r2SCAN run on Cs2TiS3 (space group I4mm) finished: calculated bandgap energy = 0.06 eV
HSE03 run on ordered HgS0.5Se0.5 (space group P3m1), on the lattice of Cd2SSe finished: calculated bandgap energy = 0.00 eV